formula & space group & theory & result \\
\hline
Hf3Ge2B4 & P-3m1 & GGA-PBE & density ρ 10.27 g/cm3; energy relative to competing phases 115 meV/atom; E$_{coh}$ 6.46 eV atom⁻¹; total DOS at the Fermi energy 0.22 per eV per atom \\
tantalum oxide phosphate (TaO(PO$_{4}$)) & #40 & r²SCAN & density ρ 5.89 g/cm3; energy relative to competing phases 41 meV/atom; E$_{coh}$ 6.42 eV atom⁻¹ \\